Q: What does PBEsol+DMFT give for Nb2 P4 Ta1 W1 (Fmm2)?
A: The electronic heat capacity coefficient is 7.040 mJ/(mol K²).

Q: What does PBEsol+DMFT give for Ag3 Pd12 Sn1 (P4/mmm)?
A: The electronic heat capacity coefficient is 28.70 mJ/(mol K²).